K₂O [Pnma] | HSE06+D3 | volume of the unit cell: 220.9 Å³ | number of formula units Z: 4